r2SCAN+rVV10 gives Bi5Sn2In5 in C2/m, no. 12 an energy above hull (E_hull) of 120 meV/atom, an E_coh of 2.65 eV atom⁻¹, a total DOS at the Fermi energy of 0.52 per eV per atom, a Sommerfeld parameter γ from the bare DOS at EF of 14.9 mJ/(mol K²), a ρ_calc of 8.91 g/cm3 and a SOC-corrected formation energy of 0.084 eV atom⁻¹.
DFT (r2SCAN) predicts that CaMgAuIn in C2/m has an energy above hull (E_hull) of 40 meV/atom, an E_coh of 3.00 eV atom⁻¹, a total DOS at the Fermi energy of 0.41 per eV per atom, a Sommerfeld parameter γ from the bare DOS at EF of 3.84 mJ/(mol K²), a ρ_calc of 6.57 g/cm3 and a SOC-corrected formation energy of -0.616 eV atom⁻¹.
PBEsol+DMFT gives the (010) surface of W4Mo4Cr in Fmmm (4.7 Å film) an electronic specific heat coefficient Cel/T of 19.161 mJ/(mol K²).
DFT (r2SCAN) predicts that LiZnPS4 in I-4 has a heat capacity Cv at 50 K of 35.7 J/(mol K), a heat capacity Cv at 100 K of 75.6 J/(mol K), a heat capacity Cv at 200 K of 126.0 J/(mol K), a heat capacity Cv at 298 K of 147.7 J/(mol K), a heat capacity Cv at 600 K of 166.6 J/(mol K) and a heat capacity Cv at 1000 K of 171.5 J/(mol K).